Simulation summary

formula  symmetry  method  result
KSbO2  C2/c  PBEsol  unit cell volume (Z = 4) 297.0 Å³; volume per atom 18.56 Å³
Co3FeMnNi3  C2/m  SevenNet-l3i5 (machine-learned potential)  unit cell volume 176.9 Å³; number of atoms in the cell 16; volume per atom 11.06 Å³
K2Ag2TiS4  C222  r²SCAN+rVV10  unit cell volume 442.6 Å³; number of atoms in the cell 18; volume per atom 24.59 Å³
AlMoN2  R-3m  PET-OMAD-S (machine-learned potential)  unit cell volume (hexagonal axes, 12 atoms) 107.7 Å³
rock-salt CaTe  Fm-3m  r²SCAN+rVV10  unit cell volume (8 atoms) 255.8 Å³
Bi4ILi2  R-3m  r²SCAN+rVV10  unit cell volume (hexagonal axes, Z = 3) 642.4 Å³
Cl4HfI2Rb2  I4/mmm  r²SCAN+rVV10  unit cell volume 598.7 Å³; number of atoms in the cell 18; volume per atom 33.26 Å³
YLu3Al4  Im-3m  PET-OMat-S (machine-learned potential)  unit cell volume 354.5 Å³; number of formula units Z 2; volume per atom 22.16 Å³